Crystal	Symmetry	Case	Method	Remark	Heat of formation [eV atom⁻¹]
NbYF$_6$	C2/m	-	DFT-r2SCAN	-	-3.65
CuGeNbO$_5$	Pca2$_1$	ISPIN = 1	DFT-r2SCAN	-	-1.99
ZnAu$_2$MgBa	I$\bar{4}$m2	-	DFT-r2SCAN	-	-0.60
Pd$_3$RhBa$_2$Ge$_4$	P$\bar{4}$m2	-	DFT-r2SCAN	-	-0.67
TiMnIr2	P4/mmm	-	DFT-r2SCAN	-	-0.78
GaZn$_2$NO$_2$	Cmc2$_1$	-	SevenNet-l3i5 (machine-learned potential)	-	-1.13
Mo3Rh5	Amm2	-	DFT-r2SCAN	-	-0.22
La3SbN	Cmmm	-	r2SCAN+rVV10	-	-1.25
Pt$_2$CrV	P4/mmm	3/3 superlattice	DFT-PBEsol	-	-0.35
NiFe$_2$Hf$_3$	P4/mmm	-	DFT-HSE06	-	-0.01
LaScIn2O6	R-3	-	optPBE-vdW	-	-2.67
Zn$_5$CoZr$_6$	Immm	-	DFT-r2SCAN	-	-0.31
Pd3In2	P-3m1	-	DFT-r2SCAN	-	-0.43
Ca3CdON2	P4/mmm	-	DFT-r2SCAN	-	-1.40
CdHg$_2$Se$_3$	Cc	-	DFT-HSE06	-	-0.46
Na$_8$As$_2$Te	Immm	-	r2SCAN+rVV10	-	-0.68
Ta6NbIr	Cmmm	-	DFT-r2SCAN	-	-0.23
AgLiNaSb	F$\bar{4}$3m	-	PBEsol+D3(BJ)	-	-0.42
Nb2CAs MAX phase	P63/mmc	-	B3LYP	-	-0.67
Pb$_5$O$_4$	Pmmn	-	r2SCAN+rVV10	-	-1.12
Cd$_4$Se$_2$STe	Pm	-	DFT (LDA)	-	-0.51
Zn$_3$Pt$_2$Mg$_2$	C2/m	-	DFT-r2SCAN	-	-0.57
Pt$_3$Li	Pm$\bar{3}$m	-	DFT-r2SCAN	-	-0.46
BeMgSe$_2$	Cm	-	mBEEF	doubtful: it includes the strain energy of another functional's geometry	-1.10